Computed values

| crystal | case | theory | remark | Mg–host binding energy for a single guest atom [eV] |
|---|---|---|---|---|
| MnP-type IrSi | Mg(i) | r2SCAN | with the framework broken | -1.80 |